Computed values

amorphous GeO (atomic ratio Ge:O = 33.3:66.7), point defect F<sub>O</sub>, arithmetic mean over sites, Fermi level at E<sub>V</sub>, with respect to molecular F<sub>2</sub> and molecular O<sub>2</sub>
functional: HSE
remark: this method failed its lab check; a learned potential made the glass
formation energy (charge +1): -3.15 eV
formation energy (charge 0): 0.80 eV
formation energy (charge -1): 4.46 eV

amorphous InO (atomic ratio In:O = 40:60), point defect Mg<sub>In</sub>, site-averaged, E<sub>F</sub> at VBM, referenced to hcp Mg and tetragonal In
functional: r²SCAN
remark: the same calculation in HSE06 failed its lab check; a learned potential made the glass
formation energy (charge 0): -0.48 eV
formation energy (charge -1): -0.26 eV